Simulation summary

Ba$_{2}$Ga$_{3}$Si$_{3}$In$_{2}$ (C2, No. 5) was studied in DFT-PBEsol, where its mean distance from Ga to its 4 nearest neighbours equals 2.637 Å and its mean distance from Si to its 4 nearest neighbours equals 2.666 Å.